{"formula": "Hg3Ga2Te5Br2", "sg": "C2", "xc": "r²SCAN+rVV10", "unit cell volume (24 atoms) [Å³]": 809.3, "volume per atom [Å³]": 33.72}
{"formula": "trigonal ZnBe3Se4", "sg": "P3m1", "xc": "HSE06", "unit cell volume (Z = 1) [Å³]": 148.3}
{"formula": "monoclinic Ag3PO4", "sg": "C2", "xc": "r2SCAN", "unit-cell volume (16 atoms) [Å³]": 217.6, "volume per atom [Å³]": 13.60}
{"formula": "monoclinic AlIn3PAs3", "sg": "Cm", "xc": "HSE06", "unit cell volume [Å³]": 337.7, "number of atoms in the cell": 16}
{"formula": "Hf2Fe2IrRhIn2", "sg": "P-4m2", "xc": "HSE06", "volume of the conventional unit cell (8 atoms) [Å³]": 127.0}
{"formula": "orthorhombic Mg2ZrIr3", "sg": "Cmmm", "xc": "r2SCAN", "unit-cell volume (Z = 4) [Å³]": 378.0}
{"formula": "SrCa2N2", "sg": "P-3m1", "xc": "PBEsol", "unit cell volume [Å³]": 90.78, "number of formula units Z": 1}
{"formula": "tetragonal CaPt4In6", "sg": "I-42m", "xc": "r2SCAN", "unit cell volume [Å³]": 488.6, "number of atoms in the cell": 22, "volume per atom [Å³]": 22.21}
{"formula": "BaCo2Sn2", "sg": "C2/c", "xc": "r2SCAN", "unit cell volume (20 atoms) [Å³]": 488.2}
{"formula": "trigonal TaCrSiC3", "sg": "P3m1", "xc": "HSE06", "unit-cell volume [Å³]": 71.97, "number of formula units Z": 1, "volume per atom [Å³]": 11.99}
{"formula": "Co3Pt2Ni3", "sg": "P4mm", "xc": "LDA", "unit cell volume [Å³]": 90.68, "number of atoms in the cell": 8}
{"formula": "rhombohedral ScCuSe2", "sg": "R-3m", "xc": "HSE06", "cell volume (hexagonal axes) [Å³]": 304.1, "number of formula units Z": 3}
{"formula": "tetragonal Ca4P2O", "sg": "I4/mmm", "xc": "PBE", "cell volume V [Å³]": 306.2, "number of atoms in the cell": 14}
{"formula": "cubic YScCuGa", "sg": "F-43m", "xc": "r2SCAN", "volume of the unit cell [Å³]": 319.0, "number of formula units Z": 4}
{"formula": "tetragonal ZrNi5Al4", "sg": "P4/mmm", "xc": "PET-OMat-S (machine-learned potential)", "unit cell volume (10 atoms) [Å³]": 128.4}
{"formula": "orthorhombic Sr4HgSi", "sg": "Pmn21", "xc": "r2SCAN", "conventional cell volume (Z = 2) [Å³]": 430.6, "volume per atom [Å³]": 35.88}
{"formula": "rhombohedral NaCaLa6Al12Th8Si12O20", "sg": "R-3m", "xc": "r2SCAN", "cell volume V (hexagonal axes) [Å³]": 3308, "number of atoms in the cell": 180}
{"formula": "orthorhombic Mo2WRh5", "sg": "Amm2", "xc": "r²SCAN-L", "cell volume V [Å³]": 232.8, "number of formula units Z": 2, "volume per atom [Å³]": 14.55}
{"formula": "CrMoCSi", "sg": "R3m", "xc": "PBEsol", "volume of the unit cell (hexagonal axes) [Å³]": 138.2, "number of formula units Z": 3}
{"formula": "KYS2", "sg": "R-3m", "xc": "PBEsol", "unit cell volume (hexagonal axes, Z = 3) [Å³]": 300.7, "volume per atom [Å³]": 25.06}
{"formula": "monoclinic Na2TlRuCl8", "sg": "P2/m", "xc": "r²SCAN+rVV10", "unit-cell volume (12 atoms) [Å³]": 289.4}
{"formula": "trigonal YGaSe3", "sg": "P3m1", "xc": "CHGNet 0.3.0+D3(BJ) (machine-learned potential)", "cell volume V (Z = 1) [Å³]": 133.2}
{"formula": "orthorhombic HfTi2O6", "sg": "Pbcn", "xc": "r²SCAN+rVV10", "unit cell volume [Å³]": 373.3, "number of formula units Z": 4}
{"formula": "orthorhombic Hf5C4P", "sg": "Immm", "xc": "HSE06", "cell volume V [Å³]": 271.4, "number of atoms in the cell": 20}
{"formula": "monoclinic Mo2ReS5Te", "sg": "Cm", "xc": "rVV10", "cell volume (18 atoms) [Å³]": 359.1}
{"formula": "hexagonal Y6CoBiSb", "sg": "P-6", "xc": "r2SCAN", "volume of the conventional unit cell [Å³]": 246.4, "number of formula units Z": 1}
{"formula": "permingeatite (Cu3SbSe4)", "xc": "SCAN", "volume of the unit cell [Å³]": 359.8, "number of formula units Z": 2}
{"formula": "hexagonal LuScB4", "sg": "P6/mmm", "xc": "r2SCAN", "conventional cell volume [Å³]": 63.48, "number of atoms in the cell": 6, "volume per atom [Å³]": 10.58}
{"formula": "tetragonal HfRh6Sn", "sg": "P4/mmm", "xc": "mBEEF", "volume of the unit cell (Z = 1) [Å³]": 118.2}
{"formula": "rhombohedral MgAl2As2", "sg": "R-3m", "xc": "r2SCAN", "unit cell volume (hexagonal axes, 15 atoms) [Å³]": 321.1}
{"formula": "orthorhombic CdZnSn2Sb4", "sg": "Ama2", "xc": "MACE-MPA-0 (machine-learned potential)", "volume of the conventional unit cell [Å³]": 1093, "number of atoms in the cell": 32}
{"formula": "rocksalt VN", "sg": "Fm-3m", "xc": "PBEsol", "cell volume V [Å³]": 67.71, "number of atoms in the cell": 8}